- ScBiAl₂O₆ (space group R3): r²SCAN bulk modulus B 174 GPa
- ordered Sr₀.₅Ca₀.₅ZrO₃ (space group Cmmm): r²SCAN bulk modulus B 159 GPa
- CuSn₂Sb₃ (space group Cc): PET-OMat-S (machine-learned potential) bulk modulus B 42 GPa
- CoFe8Pt3 (space group P2/m): GGA-PBEsol bulk modulus B 192 GPa
- NaCl-type ytterbium telluride: PBEsol, Reuss's bound at 300 K, on the crystal relaxed again in that bulk modulus B 43 GPa [experimental value: bulk modulus = 46 GPa]
- Sr₃IrIn (space group Pmmn): r²SCAN bulk modulus B 23 GPa
- barium manganese fluoride (space group Cmc2₁): SCAN, Reuss's bound, as under hydrostatic pressure bulk modulus B 54 GPa
- TaMn₂S₆ (space group C2/m): rVV10 bulk modulus B 43 GPa
- Sc2V2C3 (space group C2/m): r²SCAN bulk modulus B 171 GPa
- Y5SnBi4 (space group I4/m): r2SCAN+rVV10 bulk modulus B 60 GPa
- Y3AsSe2 (space group Immm): r2SCAN+rVV10 bulk modulus B 85 GPa
- BaAu₂GeSe₄ (space group I222): r2SCAN+rVV10 bulk modulus B 34 GPa